Simulation summary

formula	symmetry	method	result
Mo2Co2Al	Immm	HSE06	cell volume 130.9 Å³; number of formula units Z 2
CaZnO2	Pnma, #62	MACE-MPA-0 (machine-learned potential)	cell volume 198.9 Å³; number of formula units Z 4
CsBa2SnS4Cl	I4/mcm	r2SCAN+rVV10	cell volume (36 atoms) 1078 Å³; volume per atom 29.95 Å³
Ag3CrO4Br	P4/nmm, #129	PBEsol+U	cell volume 290.7 Å³; number of formula units Z 2
Ba2Pd2SbAs	P-6m2, #187	r2SCAN+rVV10	cell volume (6 atoms) 167.0 Å³
WMo3N4	Fmm2, #42	PBE	cell volume 646.2 Å³; number of atoms in the cell 64; volume per atom 10.10 Å³
La2AgBi	P4/mmm	r2SCAN+rVV10	cell volume 119.2 Å³; number of formula units Z 1
Pb2BiSb3O6S6	P1, #1	r2SCAN	cell volume 350.7 Å³; number of formula units Z 1
Cu2ZnTcO6	P-1, #2	r2SCAN+rVV10	cell volume (20 atoms) 227.8 Å³
LaCu2Ge2	I4/mmm, #139	PBE	cell volume 183.9 Å³; number of atoms in the cell 10
Pd9InSb2	P-3m1	MS-B86bl	cell volume 191.0 Å³; number of formula units Z 1
PdPt3GeSi3	R3m	PET-OMat-S (machine-learned potential)	cell volume (hexagonal axes) 373.1 Å³; number of formula units Z 3; volume per atom 15.55 Å³
IrNiSi2	Pmm2, #25	PBEsol	cell volume (4 atoms) 49.62 Å³
Sc3Ag2Al	Cmmm, #65	r2SCAN	cell volume (Z = 2) 237.8 Å³
orthorhombic ZnGeN2	Pna21	LDA	cell volume (16 atoms) 178.2 Å³
Pb2TeS	P4/mmm, #123	r2SCAN	cell volume 124.6 Å³; number of atoms in the cell 4; volume per atom 31.14 Å³
TlCrF3	I4/mcm	r2SCANh	cell volume (Z = 4) 306.8 Å³; volume per atom 15.34 Å³
InGaAlAs3	P3m1, #156	PBEsol	cell volume (6 atoms) 147.3 Å³
Lu2GeSiO7	Cm, #8	r2SCAN	cell volume 289.0 Å³; number of formula units Z 2
NiIn4C2	P-3	r2SCAN	cell volume (Z = 9) 1220 Å³
Tl3VO4 (thallium(I) orthovanadate)	Pmn2_1, #31	r2SCAN	cell volume 314.9 Å³; number of atoms in the cell 16
Na4CdAs2	R-3m, #166	PBEsol	cell volume (hexagonal axes, Z = 3) 588.5 Å³
Zr4V4W3Re	C2/m, #12	AM05	cell volume (24 atoms) 407.3 Å³; volume per atom 16.97 Å³
Li2Zr2TaN5	C2	r2SCAN	cell volume 222.6 Å³; number of atoms in the cell 20